DFT results

Compound & Space group & Theory & Bulk modulus [GPa] \\
\hline
Li2MnGe & I4/mmm & DFT-r2SCAN & 45 \\
Tl2HSBr & P2_1/m & DFT-PBEsol & 18 \\
ordered W0.75Mo0.25Mn2 & P3m1 & MACE-MPA-0 (machine-learned potential) & 220 \\
YRhIn & P-62m & DFT-r2SCAN & 106 \\
CoOBr & Pmmn & rVV10 & 57 \\
Cs2S5 (dicesium pentasulfide) & C2/m & PET-OMAD-S (machine-learned potential) & 19 \\
WCd3Zn4Sn8Sb16 & I-4 & r2SCAN+rVV10 & 48 \\
YIrSb & Pnma & DFT-r2SCAN & 136 \\
Ti4W & I4/m & EAM (force field) & 148 \\
CuHgZnGaTe4 & I-4 & DFT-r2SCAN & 49 \\
CaPb2SnTe2Se2 & P4/mmm & r2SCAN+rVV10 & 49 \\
Sc4Co7Ge6 & Im-3m & r2SCAN+rVV10 & 149 \\